First-principles data

[DFT-r2SCAN] Ba₂La₇As₃Se₄S₂ [#139]: total spin moment per formula unit = 0.00 μB
[r2SCAN+rVV10] CoAlCrBSe₆ [#2]: total spin moment per formula unit = 0.00 μB
[DFT-PBEsol] GdCuAl₃ [#107] (remark: other calculations of this phase find no net moment): total spin moment per formula unit = 7.02 μB
[DFT-r2SCAN] Pd2PtH2 [Imm2]: total spin moment per formula unit = 0.00 μB
[DFT-r2SCAN] Th₃SiN [#63]: total spin moment per formula unit = 0.00 μB
[r2SCAN+rVV10] Au₂CdZn [#225]: total spin moment per formula unit = 0.00 μB
[DFT-r2SCAN] FePd₃Al₄ [#146]: total spin moment per formula unit = 0.00 μB
[r2SCAN+rVV10] bismuth selenide iodide (BiSeI) [#156]: total spin moment per formula unit = 0.00 μB
[DFT-r2SCAN] Y₃AlN₄ [#31]: total spin moment per formula unit = 0.00 μB
[DFT-r2SCAN] Mg₂Ir₃Si [#194]: total spin moment per formula unit = 0.00 μB
[r2SCAN+U] MnTcO₃ [#161]: total spin moment per formula unit = 0.00 μB
[PBE+U] EuCu₈Si₄ [#87] (remark: another spin order may be lower): total spin moment per formula unit = 6.98 μB
[r2SCAN+rVV10] Tl₂SrNpS₄ [#10]: total spin moment per formula unit = 0.00 μB
[DFT-r2SCAN] YNi₄Tl [#216]: total spin moment per formula unit = 0.00 μB
[DFT-r2SCAN] Ag₄Ga [#11]: total spin moment per formula unit = 0.00 μB
[DFT-r2SCAN] LiMn8Ge3 [Cmcm]: total spin moment per formula unit = 13.28 μB
[DFT-r2SCAN] Pb2FeO2F2 [I4/mmm] (remark: another spin order may be lower): total spin moment per formula unit = 3.90 μB
[DFT-PBE] ammonium chloride (NH₄Cl) [#216]: total spin moment per formula unit = 0.00 μB
[r2SCAN+U] Sr₂FeSbO₆ [#2]: total spin moment per formula unit = 0.00 μB
[r2SCAN+rVV10] Ge(TeO3)2 [P21/c]: total spin moment per formula unit = 0.00 μB
[DFT-r2SCAN] AlAcO3 [Pm-3m]: total spin moment per formula unit = 0.00 μB
[DFT-r2SCAN] LuInGaAl [Pmmm]: total spin moment per formula unit = 0.00 μB
[DFT-PBEsol] BaB₂C₂ [#127]: total spin moment per formula unit = 0.00 μB
[DFT-PBE] mikasaite (Fe₂S₃O₁₂) (remark: other calculations of this phase find no net moment): total spin moment per formula unit = 10.00 μB